First-principles data

B1 Te1 (space group Fmm2, no. 42); vdW-DF-C09; cell volume 338.4 Å³; number of formula units Z 8; volume per atom 21.15 Å³
Bi2 Cd1 O6 Tc1 (space group R3, no. 146); DFT-r2SCAN; cell volume (hexagonal axes) 420.3 Å³; number of formula units Z 3; volume per atom 14.01 Å³
Cr1 Pt1 (space group C2/m, no. 12); DFT-r2SCAN; cell volume 59.08 Å³; number of atoms in the cell 4
Ba3 Ir1 O6 (space group Fm-3m, no. 225); DFT-r2SCAN; cell volume (40 atoms) 682.4 Å³
InAl4As5 (space group I-4); r2SCAN+rVV10; cell volume (20 atoms) 473.0 Å³
Hf4 N4 W1 (space group I4/m, no. 87); DFT-r2SCAN; cell volume 219.3 Å³; number of formula units Z 2
B4 Nb1 Ta2 (space group Immm, no. 71); DFT-PBEsol; cell volume 143.2 Å³; number of atoms in the cell 14
Ga7 In1 N8 (space group Cm, no. 8); r2SCAN+rVV10; cell volume 377.0 Å³; number of formula units Z 2
Ag1 Cu1 Ga2 S2 Te2 (space group C2, no. 5); optPBE-vdW; cell volume 405.2 Å³; number of formula units Z 2
Au1 La1 Pd2 (space group P4/mmm, no. 123); PET-OMAD-S (machine-learned potential); cell volume (Z = 1) 76.32 Å³
Na1 Sn3 (space group Pm-3m, no. 221); MACE-MPA-0 (machine-learned potential); cell volume (4 atoms) 106.3 Å³
Co1 Pt4 Si3 (space group C2/m, no. 12); PET-OMat-S (machine-learned potential); cell volume (Z = 2) 230.3 Å³
Cd1 Rh7 (space group Fm-3m, no. 225); r2SCAN+SOC; cell volume (32 atoms) 457.4 Å³
Pb1 Rb2 Sb2 (space group Ibam, no. 72); PET-OMat-S (machine-learned potential); cell volume 932.4 Å³; number of atoms in the cell 20
Sn2Si4C5Ge (space group Pm); MS2; cell volume (12 atoms) 157.7 Å³
Cd1 Pb1 S2 (space group P4/mmm, no. 123); DFT-PBEsol; cell volume (Z = 1) 90.94 Å³; volume per atom 22.74 Å³